{"compound": "RhBa2C2", "space_group": "P-3m1", "method": "r2SCAN", "DOS(E_F) [per eV per atom]": 0.81}
{"compound": "orthorhombic perovskite GaYO3", "method": "r2SCAN", "bulk modulus B_0 [GPa]": 201}
{"compound": "Pnma GeSe(001) on F-43m GaP(110)", "method": "r2SCAN+rVV10", "work of separation (WoS) [J m⁻²]": 0.62, "closest atomic contact across the interface [Å]": 2.42, "interfacial dipole [eV]": -0.62}
{"compound": "Cu2TaAl", "space_group": "Cm", "method": "r2SCAN", "volume [Å3/atom]": 13.7}
{"compound": "LiB6C", "space_group": "Amm2", "method": "r2SCAN", "effective mass of electrons [mₑ]": 0.32}
{"compound": "TaPd6Sb", "space_group": "P4/mmm", "method": "r2SCAN", "elastic stiffness C11 [GPa]": 253, "elastic stiffness C12 [GPa]": 153, "elastic stiffness C13 [GPa]": 143, "elastic stiffness C33 [GPa]": 231, "elastic stiffness C44 [GPa]": 49.2, "elastic stiffness C66 [GPa]": 97.5}
{"compound": "Pt7TiCa2As3", "space_group": "I-4m2", "method": "r2SCAN", "density [g/cm^3]": 12.15, "energy relative to competing phases [meV atom⁻¹]": 13, "E_coh [eV per atom]": 5.32, "density of states at the Fermi level [per eV per atom]": 0.33}
{"compound": "HfO2 (111) (Fm-3m) covered by SrO (100) (Fm-3m)", "method": "r2SCAN+rVV10", "work of separation (WoS) [J m⁻²]": 0.449, "closest atomic contact across the interface [Å]": 2.79, "interfacial dipole [eV]": -0.356}
{"compound": "TiPb15O17", "space_group": "Pmm2", "method": "r2SCAN and r2SCAN+rVV10", "index of refraction for a-polarized light": 2.500, "n_b": 2.518, "n (E ∥ c)": 2.386}
{"compound": "ordered Zr2.5Ti0.5N", "space_group": "P-6m2", "method": "r2SCAN", "remark": "the magnetic order is undecided", "maximum on-site magnetic moment [μ_B]": 0.35, "saturation magnetisation μ_0M_s [T]": 0.04, "abs(P(E_F)) [%]": 8, "energy of the lowest non-ferromagnetic order relative to the ferromagnetic state [meV per magnetic atom]": 0.0}
{"compound": "Ag3RuLa4", "space_group": "P4/mmm", "method": "r2SCAN", "distance between the nearest lanthanum and ruthenium atoms [Å]": 3.09, "distance between the nearest lanthanum and silver atoms [Å]": 3.26}
{"compound": "VMg5Cl12", "space_group": "C2/m", "method": "r2SCAN+U+rVV10", "electron effective mass along the a axis [mₑ]": 24}
{"compound": "NaLiBe2P2", "space_group": "P-3m1", "method": "B3PW91", "computed bandgap [eV]": 2.72}
{"compound": "RbNaZnSe2", "space_group": "C2/c", "system": "on the lattice of RbNaZnS2", "method": "HSE06", "computed minimum vertical band gap [eV]": 3.232}
{"compound": "Bi4Pt4Ti3", "space_group": "I-42m", "method": "r2SCAN", "effective mass of electrons [mₑ]": 0.41}
{"compound": "Fe5Ni7", "space_group": "C2/m", "system": "(001) surface, ending in FeNi2 over FeNi2 and FeNi2", "method": "r2SCAN", "vacuum work function [eV]": 4.68}
{"compound": "AuRh4Ti3", "space_group": "R-3m", "method": "r2SCAN", "interband contribution to ε_2 at 3 eV": 28, "interband contribution to ε_2 at 5 eV": 9.4}
{"compound": "La2OS2", "space_group": "P2_1/c", "system": "n-type conduction", "method": "HSE06 + spin-orbit coupling", "thermoelectric power at 900 K and a carrier density of 1e+18 cm⁻³ [uV/K]": -764, "thermoelectric power at 900 K and a carrier density of 1e+19 cm⁻³ [uV/K]": -565, "thermoelectric power at 900 K and a carrier density of 1e+20 cm⁻³ [uV/K]": -367, "thermoelectric power at 900 K and a carrier density of 1e+21 cm⁻³ [uV/K]": -170}
{"compound": "Np2KS4", "space_group": "P2/m", "method": "r2SCAN+rVV10", "computed bandgap [eV]": 0.00}
{"compound": "GaV5Si2", "space_group": "I4/mcm", "method": "r2SCAN", "V_zz(Si) [×10²¹ V/m²]": 2.67, "Si-site field-gradient asymmetry parameter": 0.42, "V_zz(Ga) [×10²¹ V/m²]": 0.67, "Ga-site field-gradient asymmetry parameter": 0.00, "Ga quadrupolar coupling constant C_Q (absolute value) [MHz]": 2.75, "highest ν_NQR(Ga) [MHz]": 1.38}
{"compound": "Ba2Ca2P2O", "space_group": "I4/mmm", "system": "holes", "method": "HSE06 + spin-orbit coupling", "thermoelectric power at 300 K and a carrier density of 1e+18 cm⁻³ [uV/K]": 404, "thermoelectric power at 300 K and a carrier density of 1e+19 cm⁻³ [uV/K]": 218, "thermoelectric power at 300 K and a carrier density of 1e+20 cm⁻³ [uV/K]": 99}
{"compound": "Sr2RhSe3F", "space_group": "C2/m", "method": "r2SCAN", "E_f [eV per atom]": -1.92}
{"compound": "ordered TiGe0.5Si1.5", "space_group": "C222_1", "method": "r2SCAN", "average linear thermal expansion coefficient at 100 K [10⁻⁶/K]": 4.6, "average linear thermal expansion coefficient at 200 K [10⁻⁶/K]": 8.9, "average linear thermal expansion coefficient at 300 K [10⁻⁶/K]": 10.4, "average linear thermal expansion coefficient at 400 K [10⁻⁶/K]": 11.0, "average linear thermal expansion coefficient at 500 K [10⁻⁶/K]": 11.3, "average linear thermal expansion coefficient at 700 K [10⁻⁶/K]": 11.6}
{"compound": "NaCl-type GaTe", "expt.": "GaTe (monoclinic, C2/m): Debye temperature 158 K", "method": "r2SCAN", "remark": "metallic, and in good metals electrons carry most of the heat", "Pugh ratio (K/G)": 2.33, "longitudinal wave speed c_L [km/s]": 3.60, "transverse sound velocity [km/s]": 1.88, "Debye sound velocity v_D [km/s]": 2.10, "T_Debye [K]": 214, "κ_min [W/(m·K)]": 0.48}